Calculated properties

YPt6Ga (P4/mmm), point defect Cu_Pt (next to 2 Ga, 8 Pt and 2 Y), 1 in 24 by HSE06 hybrid DFT -> substitution energy E_sub 0.3 eV
ZnGa3ON3 (P1), point defect V_O, site 1a at 0.48 0.48 0.7 by HSE06 hybrid DFT (remark: further charges may be stable) -> ε(2+/0) − Ev 0.94 eV, Ec − ε(2+/0) 1.68 eV
Y2Be2SiO7 (P21) by an estimate of Ce³⁺'s light (r2SCAN+U ΔSCF and a learned potential's force constants, scaled to measurement) -> est. Ce(III) 5d-to-4f transition energy in emission 2.90 eV
Fe2Co13 (I4/mmm) by r2SCAN meta-GGA -> B0 206 GPa
delta′-NbN (P63/mmc) by r2SCAN meta-GGA -> room-temperature resistivity 18 μΩ·cm [observed: NbN (phase not stated): resistivity = 60 μΩ cm (300 K, prepared by powder nitridation)]
HfS2/BiOI van der Waals heterostructure by r2SCAN+rVV10 with HSE06 band edges -> band offset CBM(top layer) − CBM(bottom layer) -0.0840 eV
SrGa2O4 (Ama2), (100) slab, GaO-terminated, with O beneath, from the bulk band edges by HSE06 hybrid DFT -> VBM depth below vacuum 9.0 eV
PbYbF7 (P21) by r2SCAN meta-GGA -> density-of-states mass of conduction electrons 19 m0, effective density of states in the conduction band at 300 K 2.1e+21 per cm³, splitting between the lowest CB and the next like-spin CB 0.00 eV, exchange splitting between the conduction band minima of the two spin channels 1.21 eV, m*_DOS,h 26 m0, VB effective density of states at 300 K 3.3e+21 per cm³
ScSbY2O6 (R3) by HSE06 hybrid DFT -> calculated bandgap energy 3.9 eV
Pb4ZnTeSe4 (I4/m) by DFT (PBEsol) (remark: doubtful: the gap is so narrow that the bands may be crossed or inverted) -> calculated bandgap energy 0.0 eV
orthoferrite SmFeO3 (Pnma) by r2SCAN+U -> average phonon frequency of the Sm atoms 134 cm^-1, average phonon frequency of the Fe atoms 259 cm^-1, average phonon frequency of the O atoms 408 cm^-1
cubic TiN(100) on a triclinic Mg2V2O7(001) substrate by r2SCAN+rVV10 with HSE06 band edges (remark: this method failed a lab check: a barrier's change between two metals on one substrate) -> Ec − EF at the interface 0.410 eV, EF − Ev at the interface 3.81 eV
Li3Fe3O8 (C2/m) by r2SCAN+U -> calculated bandgap energy 0.4 eV
Cu3CdFe4O12 (Im-3) by HSE06 hybrid DFT -> maximum absolute local magnetic moment on Fe (atomic-sphere integration) 3.94 Bohr magnetons, maximum absolute local magnetic moment on O (atomic-sphere integration) 0.12 Bohr magnetons
MgCoRuO6 (P-31c) by r2SCAN+U -> modulus of elasticity in shear 75.5 GPa, tensile modulus 192 GPa, transverse contraction ratio 0.27, density 5.10 g cm⁻³, bulk modulus −V(∂P/∂V) 132 GPa, AU 0.38
Li3NpTi2Se6 (C2/m) by r2SCAN meta-GGA -> absolute value of the spin moment μS at the Np site (SOC included) 3.37 Bohr magnetons, absolute value of the spin moment μS at the Ti site (SOC included) 0.96 Bohr magnetons, net spin magnetisation including spin-orbit coupling 5.88 μB per formula unit
h-YFeO3 (P63/mmc) by GW (G₀W₀@r2SCAN) -> calculated bandgap energy 2.4 eV [observed: YFeO3 (Pnma): band gap = 2.58 eV]
CaTi4Ir5 (P4/mmm) by r2SCAN meta-GGA -> Drude plasma frequency 3.69 eV, rms electron group velocity at EF 3.47 ×10⁵ m/s, product of resistivity and mean free path 14.8 ×10⁻¹⁶ Ω m², minimum plasma frequency 3.44 eV, ωp,max 3.80 eV, ρ × λ (best axis) 14.4 ×10⁻¹⁶ Ω m²
Ti2TaWMo2Co2 (Pmm2), 1 + 1 superlattice by EAM (force field) (remark: doubtful: it relaxed to a cell whose proportions differ from the given one's by over 8%) -> G_Hill 65.50 GPa, Hill Young's modulus EH 174.5 GPa, Poisson's ratio (Hill) 0.332, polycrystalline longitudinal sound velocity 5.026 km/s, polycrystalline transverse sound velocity 2.519 km/s, elastic-constant Debye temperature TD 337.4 K
Cd2SnO4 (Pbam), point defect Tl_Cd, 1 in 8 by r2SCAN meta-GGA -> calculated largest Eg near the Fermi energy 0.480 eV, calculated E_LUMO − E_HOMO 0.000 eV
ordered MoTe1.5Se0.5 (P3m1) by r2SCAN+rVV10 -> cell volume per atom 24 Å3/atom
Cs (P63/mmc) by r2SCAN meta-GGA -> calculated bandgap energy 0.0 eV [observed: Cs (bcc, Im-3m): band gap = 0 eV (a metal, no gap)]
Na2Ca3NpS6 (C2/m) by r2SCAN meta-GGA -> hull distance 13 meV/atom, energy of cohesion 4.63 eV/atom, density 3.61 g cm⁻³, spin-orbit-corrected formation energy per atom -2.088 eV/atom
CuCN2 (Cmcm) by r2SCAN+rVV10 -> F_vib including zero-point energy at 50 K 101 meV/atom, F_vib including zero-point energy at 100 K 99 meV/atom, F_vib including zero-point energy at 200 K 90 meV/atom, F_vib including zero-point energy at 298 K 74 meV/atom, F_vib including zero-point energy at 600 K -6 meV/atom, F_vib including zero-point energy at 1000 K -163 meV/atom